Calculated properties

At the r2SCAN level, Li3NbO4 in I4/mmm shows a cell volume of 142.0 Å³ and a number of atoms in the cell of 16. At the r²SCAN+rVV10 level, HfV2C in P4/nmm, tetragonal shows a cell volume of 107.4 Å³ and a number of formula units Z of 2. According to r2SCAN, La2TiN3H in Immm, orthorhombic has a cell volume (Z = 2) of 192.2 Å³. According to HSE06, Ba5Bi2OTe in P4/mmm, tetragonal has a cell volume (Z = 1) of 353.7 Å³. According to N12, PtN2 in Pa-3, cubic has a cell volume of 109.8 Å³ and a number of atoms in the cell of 12. According to r²SCAN+rVV10, Sn5O6 in P21/c, monoclinic has a cell volume of 380.2 Å³, a number of atoms in the cell of 22 and a volume per atom of 17.28 Å³. At the r²SCAN+rVV10 level, FeCr2Te4 in C2/m, monoclinic shows a cell volume of 334.0 Å³, a number of atoms in the cell of 14 and a volume per atom of 23.86 Å³. According to PBEsol, ordered Si0.5Ge0.5 in P-6m2, hexagonal has a cell volume (8 atoms) of 169.9 Å³. According to PET-OMAD-S (machine-learned potential), SnSi7 in P-4m2, tetragonal has a cell volume of 172.6 Å³ and a number of formula units Z of 1. According to r²SCAN+rVV10, AgInF6 in R-3, rhombohedral has a cell volume (hexagonal axes) of 320.9 Å³ and a number of formula units Z of 3. At the PBE+D3(BJ) level, Mg4AsI5 in I4/mmm shows a cell volume of 653.2 Å³, a number of formula units Z of 2 and a volume per atom of 32.66 Å³. According to r2SCAN, BeSiO3 in R-3m has a cell volume (hexagonal axes, Z = 18) of 949.5 Å³. According to optB88-vdW, ZnPt in Pm-3m has a cell volume of 29.52 Å³, a number of atoms in the cell of 2 and a volume per atom of 14.76 Å³. At the MACE-MPA-0 (machine-learned potential) level, NbC in P63/mmc, hexagonal shows a cell volume (4 atoms) of 45.33 Å³. According to r2SCAN, Pb2HgSnS4 in Pmm2, orthorhombic has a cell volume of 197.6 Å³, a number of formula units Z of 1 and a volume per atom of 24.69 Å³. At the PBE level, Li5Zn2Si in P-6m2, hexagonal shows a cell volume of 133.8 Å³ and a number of atoms in the cell of 8. According to r2SCAN, Au2Al2SSe3 in C2, monoclinic has a cell volume of 378.3 Å³, a number of formula units Z of 2 and a volume per atom of 23.65 Å³. According to PBEsol, BaMgPdCd in R3m, rhombohedral has a cell volume (hexagonal axes, 12 atoms) of 327.7 Å³. According to r²SCAN+rVV10, SnTaS3Se in P3m1, trigonal has a cell volume (Z = 1) of 132.3 Å³ and a volume per atom of 22.05 Å³. According to MACE-MPA-0 (machine-learned potential), IrCo2Al4 in Cmmm, orthorhombic has a cell volume (Z = 2) of 193.3 Å³ and a volume per atom of 13.81 Å³. At the r²SCAN+SOC level, RuCu3Al4 in Cmmm, orthorhombic shows a cell volume of 207.7 Å³ and a number of formula units Z of 2. At the r²SCAN+D3(BJ) level, PdNb2S3Se3 in Cm, monoclinic shows a cell volume of 369.5 Å³ and a number of atoms in the cell of 18. At the HSE06 level, RbTaAs2 in I-42d, tetragonal shows a cell volume of 578.1 Å³ and a number of formula units Z of 4. According to r2SCAN, MgCuSTe in P4/mmm, tetragonal has a cell volume (Z = 1) of 79.97 Å³.